Computed values

r2SCAN run on CuGe4Pd3Y2 (#115) finished: nearest-neighbour Pd–Ge distance = 2.43 Å, nearest-neighbour Cu–Ge distance = 2.49 Å, nearest-neighbour Y–Ge distance = 3.15 Å
r2SCAN run on AgGe2Pd7 (#139) finished: L* = 79, CIELAB a* = 2, b* = 5, chroma C* = 5
r2SCAN run on Ta2MoB2 (P4/mbm) finished: principal EFG component Vzz at the Ta site = -8.13 ×10²¹ V/m², asymmetry parameter η of the Ta EFG tensor = 0.50, abs(CQ) for Ta = 623 MHz, maximum tantalum nuclear quadrupole resonance (NQR) frequency = 130 MHz, principal EFG component Vzz at the Mo site = 1.28 ×10²¹ V/m², asymmetry parameter η of the Mo EFG tensor = 0.00
r²SCAN+U run on Ba4Co3O12Y (#8) finished: hole mass along the b-axis = 2.0 mₑ, hole effective mass at 10° from the normal to the ab plane = 5.6 mₑ, mh at 10° to [100] = 30 mₑ
r2SCAN run on Ge6Ni4Sr (#121) finished: ratio of absorption cross-section to particle volume for a small sphere suspended in water at wavelengths of 400 to 700 nm = 12 μm²/μm³, ratio of absorption cross-section to particle volume for a small sphere suspended in water at wavelengths of 700 to 1350 nm = 5.4 μm²/μm³
r²SCAN shifted to the HSE06 gap with spin–orbit coupling run on FrRbSb3 (#69) finished: absorption threshold for vertical transitions at α = 10 μm⁻¹ = 1.07 eV, ideal solar cell efficiency for a 0.5 μm thick absorber with direct absorption only = 5.7 %
r²SCAN, against HSE06's band edges run on AlGa3N4 (#6), vanadium atom occupying a Ga lattice site finished: donor level below the CBM = 1.54 eV, distance of the deepest charge transition level from the closer band edge = 1.54 eV
PET-OMat-S (machine-learned potential) run on RuRhCo6 (Pmm2), +1% biaxial strain in the (001) plane finished: E(ε) − E(0) = 2.668 meV atom⁻¹, average in-plane stress (tensile positive) = 3.587 GPa